Simulation summary

Crystal; Space group; Case; Theory; Result
RhPd₂In₆; #164; -; r2SCAN meta-GGA; "wavelength (dip in reflectance) 480 nm; reflectance (dip in reflectance) 48 %"
Sr6CdHf(BO3)6; R-3; -; r2SCAN meta-GGA; "density 4.83 g/cm³; energy above competing phases -2 meV/atom; cohesive energy 6.33 eV/atom"
Si-III; -; -; r2SCAN with spin-orbit coupling; inversion energy by r2SCAN (negative if inverted) -0.51 eV
KNaCd₂Bi₂; #164; -; r2SCAN meta-GGA; energy of formation -0.38 eV per atom
ordered HfAs₀.₅P₀.₅; #194; -; r2SCAN meta-GGA; resistivity times mean free path along worst axis 44.8 ×10⁻¹⁶ Ω m²
BaAg2SnSe2S2; C2; -; r2SCAN+rVV10; "gap slope with pressure -60.1 meV/GPa; calculated gap slope with log volume 2.24 eV; hydrostatic bulk modulus 37.3 GPa"
PdPt₆Ni₅; #71; -; EAM (force field); bulk modulus 224 GPa
perovskite YTiO₃; #62; calculated at 300 K; r2SCAN+U; "median free path (heat carriers) 31 nm; median speed (heat carriers) 3.5 km/s; median lifetime (heat carriers) 8.1 ps"
Rb6ZrF12; R-3; -; r2SCAN meta-GGA; "plasma frequency 0.15 eV; rms Fermi velocity 0.13 ×10⁵ m/s; resistivity times mean free path 300 ×10⁻¹⁶ Ω m²; lowest plasma frequency 0.12 eV; highest plasma frequency 0.17 eV; resistivity times mean free path along best axis 266 ×10⁻¹⁶ Ω m²"
InGa₄P₂As₃; #44; -; HSE06 hybrid DFT; calculated smallest direct gap 1.435 eV
KNaWBr₆; #163; -; r2SCAN+U+rVV10; "mean Bader basin volume (K) 21.8 Å³; mean Bader basin volume (Na) 9.6 Å³; mean Bader basin volume (W) 14.5 Å³; mean Bader basin volume (Br) 40.8 Å³"
Ba4SrGa5Sn; P-6m2; (0001) surface, ending in half a plane of Ba over BaGa; r2SCAN meta-GGA; work function 2.30 eV
Ni2PdTiO6; R3; at 600 K; r2SCAN+U; "median free path (heat carriers) 28 nm; median speed (heat carriers) 3.7 km/s; median lifetime (heat carriers) 6.4 ps"
CsHgAlCl₆; #149; -; G0W0+BSE; "binding energy of the lowest direct exciton 1.413 eV; energy of the lowest bright exciton 4.319 eV; refractive index at 589 nm with excitons 1.704"
AlTaVO6; P42nm; -; r2SCAN+U; mean spins with what they induce (V) 1 μB
CuPt-ordered InAlP2; R3m; at 3 GPa; r2SCAN meta-GGA; change in volume -3.484 %